Q: What does DFT (r2SCAN) give for Bi<sub>2</sub>GeS<sub>4</sub> (Pnma)?
A: The conventional cell volume (Z = 4) is 729.1 Å³.

Q: What does PET-OMat-S (machine-learned potential) give for RbAu<sub>4</sub>Cd<sub>6</sub> (P-6m2)?
A: The unit-cell volume is 262.7 Å³, the number of formula units Z is 1 and the volume per atom is 23.88 Å³.

Task: estimate the PET-MAD-S 1.6 (machine-learned potential) result for Ga2AlAsN2 (C2221).
Answer: volume of the unit cell (24 atoms) 343.2 Å³ and volume per atom 14.30 Å³

Q: What does r2SCAN+rVV10 give for C30H36S4 (P-1)?
A: The volume of the unit cell is 644.0 Å³ and the number of atoms in the cell is 70.

Q: What does DFT (PBEsol) give for Ca2MgO3 (P-3m1)?
A: The cell volume V is 72.77 Å³ and the number of formula units Z is 1.

Task: estimate the hybrid DFT (HSE06) result for V<sub>4</sub>GeSn<sub>3</sub> (P-43m) (remark: not the ground state).
Answer: unit cell volume 241.3 Å³ and number of formula units Z 1

Task: estimate the DFT (PBEsol) result for Mo<sub>4</sub>Ru (I4/m).
Answer: unit cell volume 149.9 Å³, number of atoms in the cell 10 and volume per atom 14.99 Å³

Task: estimate the DFT (r2SCAN) result for BaSrZrSnO6 (F-43m).
Answer: volume of the conventional unit cell 565.6 Å³ and number of atoms in the cell 40

Q: What does DFT (r2SCAN) give for V<sub>5</sub>W<sub>4</sub>S (Cmcm)?
A: The cell volume (40 atoms) is 569.2 Å³.

Q: What does DFT (r2SCAN) give for YAlAs<sub>2</sub> (P3m1)?
A: The unit-cell volume is 98.12 Å³ and the number of atoms in the cell is 4.

Task: estimate the CHGNet 0.3.0 (machine-learned potential) result for ordered Cd<sub>0.5</sub>Zn<sub>0.5</sub>S (P-4m2).
Answer: unit cell volume (4 atoms) 92.09 Å³

Q: What does hybrid DFT (HSE06) give for ScZnGa<sub>5</sub> (P4/mmm)?
A: The cell volume V (Z = 1) is 125.7 Å³.